When C<sub>10</sub>H<sub>16</sub>N<sub>4</sub>O<sub>4</sub> (space group P2<sub>1</sub>/c) is calculated with r2SCAN+D3(BJ), the minimum first-shell coordination distance d<sub>min</sub> of N is 1.032 Å and the distance from N to its farthest first-shell neighbor is 1.154 Å.